DFT results

With r2SCAN with spin-orbit coupling, we obtain for wurtzite InAs in P63mc a ΔE$_{valley}$ (VBM, r2SCAN) of 0.000 meV. Calculations on antiperovskite Mg$_{3}$AsN with r2SCAN with spin-orbit coupling yield a ΔE$_{valley}$ (VBM, r2SCAN) of 0.000 meV. With r2SCAN with spin-orbit coupling, we obtain for Tl$_{3}$TaPo$_{4}$ in I$\bar{4}$3m, cubic a ΔE$_{valley}$ (VBM, r2SCAN) of 0.000 meV.